Computed values

compound  symmetry  method  result
AlTi₃C₂ MAX phase  -  r²SCAN  cell volume 151.9 Å³; number of atoms in the cell 12
RbAlS2  Ama2  HSE  conventional cell volume (16 atoms) 518.8 Å³; volume per atom 32.42 Å³
Sn3ZrS4Se4  P2/m  r²SCAN+D3(BJ)  volume of the conventional unit cell 295.3 Å³; number of formula units Z 1
CdNaP  P4/nmm, No. 129  GGA-PBEsol  volume of the conventional unit cell (Z = 2) 130.2 Å³